Crystal  Space group  Theory  Result
Tl2VBr2Cl4  Immm  r2SCAN+U+rVV10  nearest-neighbour bond length d(V–Cl) 2.30 Å; nearest-neighbour bond length d(V–Br) 2.51 Å; nearest-neighbour bond length d(Tl–Br) 3.42 Å
Li3Cr2TiO6  P-1  r2SCAN+U  nearest-neighbour bond length d(Ti–O) 1.99 Å; nearest-neighbour bond length d(Cr–O) 2.00 Å; nearest-neighbour bond length d(Li–O) 2.04 Å
RbLi2ScSb2  P-3m1  r2SCAN+rVV10  nearest-neighbour bond length d(Li–Sb) 2.67 Å; nearest-neighbour bond length d(Li–Sc) 3.04 Å; nearest-neighbour bond length d(Rb–Sb) 3.81 Å
NaTlCaBr4  Imma  r2SCAN+rVV10  nearest-neighbour bond length d(Ca–Br) 2.86 Å; nearest-neighbour bond length d(Na–Br) 2.91 Å; nearest-neighbour bond length d(Tl–Br) 3.15 Å
SrCa4Pd2  P2_1/m  r2SCAN  nearest-neighbour bond length d(Ca–Pd) 2.90 Å; nearest-neighbour bond length d(Sr–Pd) 3.11 Å
Nb3WMo2  Imma  r2SCAN  nearest-neighbour bond length d(Nb–Mo) 2.78 Å; nearest-neighbour bond length d(Nb–W) 2.79 Å
C20H14F2O3  P-1  r2SCAN+rVV10  nearest-neighbour bond length d(C–H) 1.08 Å; nearest-neighbour bond length d(C–O) 1.23 Å; nearest-neighbour bond length d(C–F) 1.35 Å; C–C nearest-neighbor distance 1.38 Å
KCu6Cl12  R-3  r2SCAN+U+rVV10  nearest-neighbour bond length d(Cu–Cl) 2.24 Å; nearest-neighbour bond length d(K–Cl) 3.35 Å
Ag6TaVS8  P-4m2  r2SCAN+rVV10  nearest-neighbour bond length d(V–S) 2.24 Å; nearest-neighbour bond length d(Ta–S) 2.33 Å; nearest-neighbour bond length d(Ag–S) 2.48 Å
Ca4Th3PuN8  R-3m  r2SCAN  nearest-neighbour bond length d(Pu–N) 2.42 Å; nearest-neighbour bond length d(Th–N) 2.46 Å; nearest-neighbour bond length d(Ca–N) 2.62 Å
Na2ScZrS4  P2/m  r2SCAN  nearest-neighbour bond length d(Sc–S) 2.60 Å; nearest-neighbour bond length d(Zr–S) 2.60 Å; nearest-neighbour bond length d(Na–S) 2.82 Å
NaNiMnSe3  P2_1/m  r2SCAN  nearest-neighbour bond length d(Ni–Se) 2.35 Å; nearest-neighbour bond length d(Mn–Se) 2.54 Å; nearest-neighbour bond length d(Na–Se) 2.96 Å
Pb2WO5  C2/m  r2SCAN  nearest-neighbour bond length d(W–O) 1.77 Å; nearest-neighbour bond length d(Pb–O) 2.31 Å
SbNS  P2_1/c  r2SCAN+rVV10  N–N nearest-neighbor distance 1.09 Å; nearest-neighbour bond length d(Sb–S) 2.43 Å
Ti2FeGa3  P6_3/mmc  r2SCAN  Ga–Ga nearest-neighbor distance 2.48 Å; nearest-neighbour bond length d(Fe–Ga) 2.49 Å; nearest-neighbour bond length d(Ti–Ga) 2.86 Å
GeAsSe  Pnna  r2SCAN+rVV10  nearest-neighbour bond length d(Ge–Se) 2.36 Å; nearest-neighbour bond length d(Ge–As) 2.45 Å
ScPd2Zn  I4/mmm  r2SCAN  nearest-neighbour bond length d(Pd–Zn) 2.76 Å; nearest-neighbour bond length d(Sc–Pd) 2.76 Å
Fe2Pd6B  Fm-3m  r2SCAN  nearest-neighbour bond length d(Pd–B) 2.04 Å; nearest-neighbour bond length d(Fe–Pd) 2.81 Å
CdIn2S4  Fd-3m  r2SCAN  nearest-neighbour bond length d(Cd–S) 2.54 Å; nearest-neighbour bond length d(In–S) 2.63 Å
YCo3C  Pm-3m  r2SCAN  nearest-neighbour bond length d(Co–C) 1.98 Å; nearest-neighbour bond length d(Y–Co) 2.80 Å
K3MoN3  Cmcm  r2SCAN  nearest-neighbour bond length d(Mo–N) 1.81 Å; nearest-neighbour bond length d(K–N) 2.76 Å
Mg3Ag6In2  C2/m  r2SCAN  nearest-neighbour bond length d(Mg–Ag) 2.75 Å; nearest-neighbour bond length d(Ag–In) 2.81 Å
Y3FeAl3Sn2  P-62m  r2SCAN  nearest-neighbour bond length d(Fe–Al) 2.66 Å; nearest-neighbour bond length d(Y–Fe) 2.83 Å; nearest-neighbour bond length d(Al–Sn) 2.94 Å
Li3Np3TiS8  R-3m  r2SCAN  nearest-neighbour bond length d(Ti–S) 2.50 Å; nearest-neighbour bond length d(Li–S) 2.70 Å; nearest-neighbour bond length d(Np–S) 2.76 Å